Computed values

Crystal & Symmetry & Functional & Result \\
\hline
orthorhombic C₂₄H₈ & Cmc2₁, orthorhombic & r²SCAN+rVV10 & energy above hull 692 meV/atom; cohesive energy 5.75 eV/atom; density 1.24 g/cm³ \\
orthorhombic barium lanthanum selenide BaLa₃Se₄ & Cmmm, orthorhombic & r²SCAN+rVV10 & absorption of a small sphere in water (400 to 700 nm) 20 μm²/μm³; absorption of a small sphere in water (700 to 1350 nm) 29 μm²/μm³ \\
cubic K₂AgSb₃O₉ & Pn3̄, cubic & r2SCAN & formation energy -1.58 eV per atom \\
Pb2NdAl3O8 & Pn-3m & r2SCAN & strongest infrared line 339 cm-1; strongest infrared line's intensity 4557 km/mol; total infrared intensity 9729 km/mol; highest polar longitudinal frequency 936 cm-1 \\